Simulation summary

According to r2SCAN+rVV10, TiIrTe4 [No. 10] has an absorptive part of the interband relative permittivity at 0.5 eV of 9.6, an absorptive part of the interband relative permittivity at 0.75 eV of 16, an absorptive part of the interband relative permittivity at 1 eV of 12, an absorptive part of the interband relative permittivity at 1.25 eV of 12, an absorptive part of the interband relative permittivity at 1.5 eV of 14 and an absorptive part of the interband relative permittivity at 2 eV of 15.
According to r2SCAN+rVV10, monoclinic 1T'-WTe2 has an absorptive part of the interband relative permittivity at 0.5 eV of 13, an absorptive part of the interband relative permittivity at 0.75 eV of 11, an absorptive part of the interband relative permittivity at 1 eV of 10, an absorptive part of the interband relative permittivity at 1.25 eV of 9.9, an absorptive part of the interband relative permittivity at 1.5 eV of 10 and an absorptive part of the interband relative permittivity at 2 eV of 6.9.
According to DFT (r2SCAN), Ta3MnB7 [No. 63] has an absorptive part of the interband relative permittivity at 0.5 eV of 87, an absorptive part of the interband relative permittivity at 0.75 eV of 75, an absorptive part of the interband relative permittivity at 1 eV of 64, an absorptive part of the interband relative permittivity at 1.25 eV of 46, an absorptive part of the interband relative permittivity at 1.5 eV of 36 and an absorptive part of the interband relative permittivity at 2 eV of 24.
According to DFT (r2SCAN), KLi2Ga2Ge2 [R-3m] has an absorptive part of the interband relative permittivity at 0.5 eV of 1.1, an absorptive part of the interband relative permittivity at 0.75 eV of 2.5, an absorptive part of the interband relative permittivity at 1 eV of 4.8, an absorptive part of the interband relative permittivity at 1.25 eV of 6.9, an absorptive part of the interband relative permittivity at 1.5 eV of 12 and an absorptive part of the interband relative permittivity at 2 eV of 15.
According to DFT (r2SCAN), BaIrGa3 [Pm-3m] has an absorptive part of the interband relative permittivity at 3 eV of 19 and an absorptive part of the interband relative permittivity at 5 eV of 8.3.
At the DFT (r2SCAN) level, YTi2Ru3 [P4/mmm] shows an absorptive part of the interband relative permittivity at 0.5 eV of 34, an absorptive part of the interband relative permittivity at 0.75 eV of 18, an absorptive part of the interband relative permittivity at 1 eV of 17, an absorptive part of the interband relative permittivity at 1.25 eV of 20, an absorptive part of the interband relative permittivity at 1.5 eV of 21 and an absorptive part of the interband relative permittivity at 2 eV of 34.
At the DFT (r2SCAN) level, Mg6GaSi [No. 38] shows an absorptive part of the interband relative permittivity at 0.5 eV of 82, an absorptive part of the interband relative permittivity at 0.75 eV of 58, an absorptive part of the interband relative permittivity at 1 eV of 48, an absorptive part of the interband relative permittivity at 1.25 eV of 46, an absorptive part of the interband relative permittivity at 1.5 eV of 37 and an absorptive part of the interband relative permittivity at 2 eV of 27.
At the DFT (r2SCAN) level, L10 PtZn [P4/mmm] shows an absorptive part of the interband relative permittivity at 0.5 eV of 14, an absorptive part of the interband relative permittivity at 0.75 eV of 8.5, an absorptive part of the interband relative permittivity at 1 eV of 8.8, an absorptive part of the interband relative permittivity at 1.25 eV of 11, an absorptive part of the interband relative permittivity at 1.5 eV of 12 and an absorptive part of the interband relative permittivity at 2 eV of 12.
At the DFT (r2SCAN) level, ScAu4 [No. 87] shows an absorptive part of the interband relative permittivity at 0.5 eV of 11, an absorptive part of the interband relative permittivity at 0.75 eV of 9.1, an absorptive part of the interband relative permittivity at 1 eV of 11, an absorptive part of the interband relative permittivity at 1.25 eV of 23, an absorptive part of the interband relative permittivity at 1.5 eV of 36 and an absorptive part of the interband relative permittivity at 2 eV of 26.
At the DFT (r2SCAN) level, YSbS [No. 139] shows an absorptive part of the interband relative permittivity at 3 eV of 8.2 and an absorptive part of the interband relative permittivity at 5 eV of 9.4.
At the DFT (r2SCAN) level, ScNiRu [No. 74] shows an absorptive part of the interband relative permittivity at 3 eV of 15 and an absorptive part of the interband relative permittivity at 5 eV of 8.4.
At the DFT (r2SCAN) level, D024 ZrPd3 [P63/mmc] shows an absorptive part of the interband relative permittivity at 3 eV of 25 and an absorptive part of the interband relative permittivity at 5 eV of 10.
According to DFT (r2SCAN), La2NiGa7 [No. 109] has an absorptive part of the interband relative permittivity at 0.5 eV of 91, an absorptive part of the interband relative permittivity at 0.75 eV of 64, an absorptive part of the interband relative permittivity at 1 eV of 40, an absorptive part of the interband relative permittivity at 1.25 eV of 34, an absorptive part of the interband relative permittivity at 1.5 eV of 28 and an absorptive part of the interband relative permittivity at 2 eV of 25.
At the DFT (r2SCAN) level, Sr3Ag4Sn2 [C2/m] shows an absorptive part of the interband relative permittivity at 0.5 eV of 45, an absorptive part of the interband relative permittivity at 0.75 eV of 33, an absorptive part of the interband relative permittivity at 1 eV of 22, an absorptive part of the interband relative permittivity at 1.25 eV of 19, an absorptive part of the interband relative permittivity at 1.5 eV of 17 and an absorptive part of the interband relative permittivity at 2 eV of 18.
According to DFT (r2SCAN), V3Sn [No. 223] has an absorptive part of the interband relative permittivity at 0.5 eV of 50, an absorptive part of the interband relative permittivity at 0.75 eV of 48, an absorptive part of the interband relative permittivity at 1 eV of 37, an absorptive part of the interband relative permittivity at 1.25 eV of 33, an absorptive part of the interband relative permittivity at 1.5 eV of 29 and an absorptive part of the interband relative permittivity at 2 eV of 26.
According to DFT (r2SCAN), La3Mg4Ge4 [Immm] has an absorptive part of the interband relative permittivity at 0.5 eV of 23, an absorptive part of the interband relative permittivity at 0.75 eV of 24, an absorptive part of the interband relative permittivity at 1 eV of 19, an absorptive part of the interband relative permittivity at 1.25 eV of 17, an absorptive part of the interband relative permittivity at 1.5 eV of 16 and an absorptive part of the interband relative permittivity at 2 eV of 14.
At the DFT (r2SCAN) level, Sc5RhCu4 [P4/mmm] shows an absorptive part of the interband relative permittivity at 3 eV of 7.8 and an absorptive part of the interband relative permittivity at 5 eV of 9.0.
According to r2SCAN+rVV10, In4PbBi3 [No. 140] has an absorptive part of the interband relative permittivity at 0.5 eV of 151, an absorptive part of the interband relative permittivity at 0.75 eV of 130, an absorptive part of the interband relative permittivity at 1 eV of 103, an absorptive part of the interband relative permittivity at 1.25 eV of 77, an absorptive part of the interband relative permittivity at 1.5 eV of 59 and an absorptive part of the interband relative permittivity at 2 eV of 30.
According to DFT (r2SCAN), C1b MnAuSn has an absorptive part of the interband relative permittivity at 3 eV of 13 and an absorptive part of the interband relative permittivity at 5 eV of 7.7.
According to DFT (r2SCAN), Nb3NiB7 [No. 63] has an absorptive part of the interband relative permittivity at 0.5 eV of 81, an absorptive part of the interband relative permittivity at 0.75 eV of 46, an absorptive part of the interband relative permittivity at 1 eV of 39, an absorptive part of the interband relative permittivity at 1.25 eV of 35, an absorptive part of the interband relative permittivity at 1.5 eV of 31 and an absorptive part of the interband relative permittivity at 2 eV of 25.
At the DFT (r2SCAN) level, Ca2C2At [No. 15] shows an absorptive part of the interband relative permittivity at 0.5 eV of 0.82, an absorptive part of the interband relative permittivity at 0.75 eV of 2.8, an absorptive part of the interband relative permittivity at 1 eV of 8.0, an absorptive part of the interband relative permittivity at 1.25 eV of 3.4, an absorptive part of the interband relative permittivity at 1.5 eV of 2.0 and an absorptive part of the interband relative permittivity at 2 eV of 1.4.
At the DFT (r2SCAN) level, LiAu6In [No. 187] shows an absorptive part of the interband relative permittivity at 3 eV of 7.5 and an absorptive part of the interband relative permittivity at 5 eV of 4.4.
According to DFT (r2SCAN), Ba2AuGa3Ge4 [No. 115] has an absorptive part of the interband relative permittivity at 0.5 eV of 45, an absorptive part of the interband relative permittivity at 0.75 eV of 32, an absorptive part of the interband relative permittivity at 1 eV of 18, an absorptive part of the interband relative permittivity at 1.25 eV of 17, an absorptive part of the interband relative permittivity at 1.5 eV of 22 and an absorptive part of the interband relative permittivity at 2 eV of 23.
At the DFT (r2SCAN) level, Mg2Ni4Ga3 [No. 64] shows an absorptive part of the interband relative permittivity at 0.5 eV of 117, an absorptive part of the interband relative permittivity at 0.75 eV of 67, an absorptive part of the interband relative permittivity at 1 eV of 43, an absorptive part of the interband relative permittivity at 1.25 eV of 27, an absorptive part of the interband relative permittivity at 1.5 eV of 20 and an absorptive part of the interband relative permittivity at 2 eV of 13.
According to DFT (r2SCAN), LaNiPdSi2 [No. 119] has an absorptive part of the interband relative permittivity at 3 eV of 10 and an absorptive part of the interband relative permittivity at 5 eV of 9.8.
According to DFT (r2SCAN), Ta4Nb4Pt [No. 139] has an absorptive part of the interband relative permittivity at 0.5 eV of 116, an absorptive part of the interband relative permittivity at 0.75 eV of 64, an absorptive part of the interband relative permittivity at 1 eV of 45, an absorptive part of the interband relative permittivity at 1.25 eV of 42, an absorptive part of the interband relative permittivity at 1.5 eV of 36 and an absorptive part of the interband relative permittivity at 2 eV of 24.
According to DFT (r2SCAN), Hf2S3 [No. 148] has an absorptive part of the interband relative permittivity at 0.5 eV of 14, an absorptive part of the interband relative permittivity at 0.75 eV of 20, an absorptive part of the interband relative permittivity at 1 eV of 19, an absorptive part of the interband relative permittivity at 1.25 eV of 16, an absorptive part of the interband relative permittivity at 1.5 eV of 14 and an absorptive part of the interband relative permittivity at 2 eV of 5.8.
According to DFT (r2SCAN), BaCu3Ga [Imma] has an absorptive part of the interband relative permittivity at 0.5 eV of 82, an absorptive part of the interband relative permittivity at 0.75 eV of 52, an absorptive part of the interband relative permittivity at 1 eV of 38, an absorptive part of the interband relative permittivity at 1.25 eV of 29, an absorptive part of the interband relative permittivity at 1.5 eV of 22 and an absorptive part of the interband relative permittivity at 2 eV of 13.
At the DFT (r2SCAN) level, LaAg5Se4 [Immm] shows an absorptive part of the interband relative permittivity at 0.5 eV of 2.3, an absorptive part of the interband relative permittivity at 0.75 eV of 2.5, an absorptive part of the interband relative permittivity at 1 eV of 2.7, an absorptive part of the interband relative permittivity at 1.25 eV of 2.8, an absorptive part of the interband relative permittivity at 1.5 eV of 2.9 and an absorptive part of the interband relative permittivity at 2 eV of 3.2.
According to DFT (r2SCAN), BaLa2MgCo [No. 123] has an absorptive part of the interband relative permittivity at 3 eV of 8.6 and an absorptive part of the interband relative permittivity at 5 eV of 4.3.
At the DFT (r2SCAN) level, Zr3AlN [No. 63] shows an absorptive part of the interband relative permittivity at 3 eV of 12 and an absorptive part of the interband relative permittivity at 5 eV of 6.8.
At the DFT (r2SCAN) level, Hf2Zn3In [No. 69] shows an absorptive part of the interband relative permittivity at 0.5 eV of 38, an absorptive part of the interband relative permittivity at 0.75 eV of 27, an absorptive part of the interband relative permittivity at 1 eV of 23, an absorptive part of the interband relative permittivity at 1.25 eV of 24, an absorptive part of the interband relative permittivity at 1.5 eV of 22 and an absorptive part of the interband relative permittivity at 2 eV of 17.